Computed values

We ran r²SCAN on Hf₆InAl in P4/mmm and found that its bulk modulus B0 is 111 GPa.
When holes in Cu2GaAlSe2S2 in C2 is calculated with HSE06 + spin-orbit coupling, the peak thermoelectric power factor per relaxation time at room temperature is 15 ×10¹⁰ W/(m K² s), the peak thermoelectric power factor per relaxation time at 600 K is 47 ×10¹⁰ W/(m K² s) and the peak thermoelectric power factor per relaxation time at 900 K is 72 ×10¹⁰ W/(m K² s).
We ran r2SCAN, from the elastic constants on Al₂Si₂O₇ in P2₁/c and found that its longitudinal sound velocity vl (polycrystalline average) is 9.11 km/s, its shear-wave speed in the polycrystal is 5.23 km/s and its elastic Debye temperature is 789 K.
We ran r²SCAN on GaAl4N2P3 in I-4m2 (-2.4% biaxial strain in the (001) plane) and found that its atomic volume is 15.4 Å³ per atom.
When RbKTcCl₆ in P-31c is calculated with r2SCAN+rVV10, the magnetic moment is 0.00 μB/atom.
We ran r²SCAN on Tl₂SrCr₂O₈ in R-3m and found that its me* in the ab plane is 5.2 m₀ and its electron effective mass along c is 5.1 m₀.
We ran r2SCAN shifted to the HSE06 gap on La₃Hf₂O₄N₃ in Imm2 and found that its refractive index na at 589 nm is 2.57, its refractive index at 589 nm for light polarized along b is 2.53 and its refractive index nc at 589 nm is 2.39.
When CsZn₄As₃ in P4/mmm (temperature: 300 K) is calculated with r²SCAN, the median velocity of phonons carrying heat along the worst-conducting direction is 1.1 km/s and the median relaxation time of heat-carrying phonons along the lowest-κ direction is 13 ps.
When Mg₂Cd₂TeSe₃ in C2 is calculated with r2SCAN+rVV10, the dE_g/dP is 62.0 meV/GPa, the calculated bandgap volume deformation potential αV is -3.02 eV, the calculated direct band gap deformation potential ∂Eg,dir/∂ln V is -3.02 eV and the hydrostatic bulk modulus is 48.8 GPa.
We ran r²SCAN on Ag3TeF in R3 and found that its frequency of the lowest Γ-point optical mode (negative values denote imaginary frequencies) is 54.54 cm^-1.
We ran r2SCAN+rVV10 on the random-alloy phase of Y₀.₂₆₇In₀.₇₃₃Te in Fm-3m and found that its mixing energy is -53.3 meV atom⁻¹, its symmetric Margules parameter W is -0.545 eV per shared site, its crystallographic density Dx is 6.22 g cm⁻³ and its relative volume deviation from Vegard's law is 6.8 %.
We ran HSE on Zr on the Ti site (ZrTi) in TiAl₇ in P2/m (1/4 substitution) and found that its density of states N(E) averaged over approximately EF ± 0.4 eV is 0.363 states/eV per atom.
When IrAg₂Cu₃ in P2/m is calculated with SevenNet-l3i5 (machine-learned potential), the frequency of the lowest Γ-point optical mode (negative values denote imaginary frequencies) is 41.93 cm^-1.
When BaSrCa₂Au in P4/mmm is calculated with r²SCAN, the unscreened Drude plasma energy is 2.69 eV, the lowest-energy plasmon is 4.17 eV, the spectral width of the transmission window above the plasmon is 0.00 eV, the quasi-static Q_LSPR (−ε1/ε2) at 633 nm is 0.69, the solar absorptance at zero transmittance is 42 % and the luminous transmittance of a 10 nm thick film is 50 %.
When cubic La2O3 in Ia-3 is calculated with r²SCAN, the ΔEf is -3.68 eV per atom. Experimentally, La2O3 (P-3m1) has a formation enthalpy of -1796 kJ/mol, or -3.723 eV/atom.
When Y₅Co₂Au in I4/mcm is calculated with r²SCAN, the specific surface energy of the easiest face in its most favourable termination is 0.88 J/m^2 and the work function Φ for the most stable facet and termination is 2.97 eV.